{"compound": "T′-La2CuO4", "space_group": "I4/mmm", "method": "MACE-MPA-0 (machine-learned potential)", "unit cell volume (Z = 2) [Å³]": 205.4, "volume per atom [Å³]": 14.67}
{"compound": "PdHg2", "space_group": "Cmmm, no. 65", "method": "r²SCAN+rVV10", "cell volume (Z = 2) [Å³]": 116.5}
{"compound": "Tm5OsTe4", "space_group": "I4/m, no. 87", "method": "r²SCAN+rVV10", "unit cell volume [Å³]": 555.4, "number of formula units Z": 2}
{"compound": "w-BN", "method": "PBEsol", "volume of the conventional unit cell [Å³]": 23.54, "number of atoms in the cell": 4}
{"compound": "Ge3Sc2Se2Te4", "space_group": "R3m", "method": "optPBE-vdW", "unit cell volume (hexagonal axes) [Å³]": 937.6, "number of formula units Z": 3}
{"compound": "CaSiO2S", "space_group": "P4mm, no. 99", "method": "PBEsol", "conventional cell volume (5 atoms) [Å³]": 65.99, "volume per atom [Å³]": 13.20}
{"compound": "RuIrAgCu", "space_group": "P3m1, no. 156", "method": "PET-MAD-S 1.6 (machine-learned potential)", "volume of the unit cell [Å³]": 56.96, "number of atoms in the cell": 4, "volume per atom [Å³]": 14.24}
{"compound": "Na2ZnGaH2", "space_group": "P4mm, no. 99", "method": "r²SCAN", "unit cell volume (6 atoms) [Å³]": 107.1}
{"compound": "chalcopyrite ZnSnAs2", "method": "RPBE", "unit-cell volume (Z = 4) [Å³]": 434.4}
{"compound": "Co2NiSi6", "space_group": "I4/mmm, no. 139", "method": "PBE", "volume of the conventional unit cell [Å³]": 232.6, "number of formula units Z": 2}
{"compound": "YGaO3", "space_group": "I4/mcm, no. 140", "method": "PBE", "conventional cell volume (20 atoms) [Å³]": 226.8}
{"compound": "Ta3NbC4", "space_group": "I4/mmm, no. 139", "method": "PBEsol", "conventional cell volume [Å³]": 175.3, "number of formula units Z": 2}
{"compound": "defect chalcopyrite CdGa2Te4", "space_group": "I-4, no. 82", "method": "PBE", "volume of the conventional unit cell (14 atoms) [Å³]": 474.9}
{"compound": "ZrTi2C", "space_group": "Cmmm, no. 65", "method": "r²SCAN", "unit cell volume (Z = 2) [Å³]": 127.7, "volume per atom [Å³]": 15.96}
{"compound": "FeAu4", "space_group": "R-3m", "method": "PBE", "unit cell volume (hexagonal axes) [Å³]": 255.1, "number of formula units Z": 3}
{"compound": "HfSnO4", "space_group": "Cmmm, no. 65", "method": "r²SCAN", "cell volume V [Å³]": 147.6, "number of formula units Z": 2, "volume per atom [Å³]": 12.30}
{"compound": "LiTlMgF6", "space_group": "P4_2nm, no. 102", "method": "r²SCAN", "unit cell volume (18 atoms) [Å³]": 220.5}
{"compound": "IrCo5Pt2", "space_group": "Amm2, no. 38", "method": "r²SCAN", "volume of the conventional unit cell (16 atoms) [Å³]": 201.4}
{"compound": "InGa3P2Sb2", "space_group": "P-4m2, no. 115", "method": "PET-MAD-S 1.6 (machine-learned potential)", "volume of the unit cell (8 atoms) [Å³]": 206.4}
{"compound": "ZrPd5Ga", "space_group": "P4/mmm, no. 123", "method": "r²SCAN", "volume of the unit cell [Å³]": 112.7, "number of atoms in the cell": 7}
{"compound": "oxide argyrodite Li6PO5Br", "method": "r²SCAN", "unit cell volume (52 atoms) [Å³]": 563.3}
{"compound": "CsLuHf2O6", "space_group": "P-3m1, no. 164", "method": "HSEsol", "conventional cell volume [Å³]": 134.2, "number of atoms in the cell": 10, "volume per atom [Å³]": 13.42}
{"compound": "CuGa7Al7BiAs16", "space_group": "C2, no. 5", "method": "HSE06", "volume of the unit cell [Å³]": 1493, "number of formula units Z": 2}
{"compound": "HfTa2N3", "space_group": "P3112", "method": "r²SCAN", "conventional cell volume [Å³]": 197.3, "number of atoms in the cell": 18}